Sc₃ZrCu₄ (P4/mmm) by r2SCAN => unit cell volume 136.4 Å³, number of formula units Z 1
K₂GeBr₄ (C2/m) by r2SCAN => cell volume V (14 atoms) 448.3 Å³, volume per atom 32.02 Å³
Hf₂TiNi₄Ge₄ (Immm) by PBEsol => volume of the unit cell 312.3 Å³, number of atoms in the cell 22
Ca₂GaSn (Amm2) by r2SCAN => volume of the conventional unit cell 226.7 Å³, number of formula units Z 2, volume per atom 28.34 Å³
AgRa2ReS2O4 (I4/mmm) by r2SCAN => conventional cell volume 399.2 Å³, number of formula units Z 2
Hf₂W₃N₅ (P6̄m2) by rSCAN => cell volume V (10 atoms) 107.2 Å³
Ag₂Be₆GaAlO₁₀ (P3̄m1) by r2SCAN => unit cell volume 172.4 Å³, number of formula units Z 1, volume per atom 8.620 Å³
Al2CO (Pna21) by r2SCAN => volume of the unit cell (16 atoms) 177.9 Å³, volume per atom 11.12 Å³
W₅Ge₄Si₆ (Cm) by PBEsol => conventional cell volume 419.1 Å³, number of formula units Z 2
H₃SBr (R3m) by HSE06+D3 => volume of the unit cell (hexagonal axes, 15 atoms) 236.8 Å³, volume per atom 15.79 Å³
Y₃Al₂Sn₂ (Immm) by r²SCAN+rVV10 => unit-cell volume 352.1 Å³, number of formula units Z 2
MnFeNi₆ (I4/mmm) by r2SCAN => unit cell volume (32 atoms) 351.4 Å³
Sn₂CGe (R3m) by PBEsol => volume of the conventional unit cell (hexagonal axes, Z = 3) 261.6 Å³
Er₂Cu₂O₅ (Pna2₁) by r²SCAN+U => unit cell volume (36 atoms) 457.9 Å³
MoP2 (Cmc21) by PBEsol => unit cell volume 172.4 Å³, number of atoms in the cell 12
HgCd₃Te₄ (I4̄2m) by r²SCAN+rVV10 => cell volume V 554.1 Å³, number of formula units Z 2
YPdAs (P63/mmc) by r2SCAN => unit cell volume 240.4 Å³, number of atoms in the cell 12
Y₂RuPtC (P4/mmm) by r2SCAN => unit cell volume 92.55 Å³, number of formula units Z 1
VN (P6̄2m) by r2SCAN => unit cell volume 55.14 Å³, number of atoms in the cell 6, volume per atom 9.189 Å³
KSnAs (P6₃mc) by r2SCAN => unit-cell volume (Z = 2) 190.0 Å³
GaAl₅As₃P₃ (Pmm2) by PBE => volume of the conventional unit cell 266.0 Å³, number of formula units Z 1, volume per atom 22.17 Å³
ZrGe₂SiO₈ (C2/m) by PBEsol => unit cell volume (Z = 2) 234.3 Å³, volume per atom 9.763 Å³
HfCu₃Se₄ (P4̄3m) by r²SCAN+SOC => volume of the conventional unit cell 184.3 Å³, number of formula units Z 1
LuCd4O(BO3)3 (Cm) by rVV10 => unit cell volume (36 atoms) 438.1 Å³, volume per atom 12.17 Å³